Simulation summary

| compound | space group | method | result |
|---|---|---|---|
| Au10ZnAg | C2/m, #12 | HSE06 | cell volume V 415.6 Å³; number of formula units Z 2 |
| Sc2Si | I4/mcm, #140 | r2SCAN | unit-cell volume (Z = 4) 243.0 Å³; volume per atom 20.25 Å³ |
| ScAl2InO6 | R3, #146 | r2SCAN | cell volume V (hexagonal axes, Z = 3) 299.5 Å³ |
| Al2AsSb | P3m1, #156 | PBEsol | volume of the conventional unit cell 104.1 Å³; number of formula units Z 1 |
| NaInO2 | R-3m | LDA | cell volume V (hexagonal axes) 144.4 Å³; number of formula units Z 3 |
| HFeSe2 | P-1, #2 | PBEsol | unit cell volume 127.8 Å³; number of formula units Z 2 |
| NaAs | P212121, #19 | HSE06 | unit cell volume (Z = 8) 389.1 Å³ |
| Sb2Se2S | Cm, #8 | rev-vdW-DF2 | unit cell volume 261.6 Å³; number of formula units Z 2 |
| CsSrF3 | R-3c | r2SCAN | unit cell volume (hexagonal axes) 643.4 Å³; number of atoms in the cell 30 |
| Ca3Pd2In9 | Immm, #71 | r2SCAN | unit cell volume (Z = 2) 667.8 Å³ |
| ζ′-Ag2Ga | - | r2SCAN | cell volume V (Z = 3) 150.8 Å³; volume per atom 16.76 Å³ |
| ordered Ta0.125Nb0.875N | P-6m2, #187 | PBEsol | volume of the unit cell 167.0 Å³; number of atoms in the cell 16 |
| Co3Rh4Pt | R-3m, #166 | r2SCAN | unit cell volume (hexagonal axes, 24 atoms) 315.8 Å³ |
| Te2As2S | R-3m, #166 | HSE06+D3 | cell volume (hexagonal axes) 374.8 Å³; number of formula units Z 3 |
| Rb2AgRhF6 | Fm-3m, #225 | PBEsol | volume of the conventional unit cell (Z = 4) 641.8 Å³; volume per atom 16.04 Å³ |
| BiCdTe2Br | C2/m | r2SCAN+rVV10 | volume of the unit cell 642.0 Å³; number of atoms in the cell 20 |